According to strained cells' stresses (r2SCAN), KBiTi2O6 in I4mm (temperature: 300, bands: hse06, carriers: holes, doping: 19) has an input longitudinal modulus for the AMSET calculation of 109 GPa.
At the strained cells' stresses (r2SCAN+rVV10) level, HgMg3Te4 in #160 (temperature: 300, bands: hse06, carriers: electrons, doping: 19) shows an input longitudinal modulus for the AMSET calculation of 57 GPa.
According to strained cells' stresses (r2SCAN), BeGeN2 in #33 has an input longitudinal modulus for the AMSET calculation of 418 GPa.
At the strained cells' stresses (r2SCAN+rVV10) level, monoclinic gallium telluride shows an input longitudinal modulus for the AMSET calculation of 44 GPa.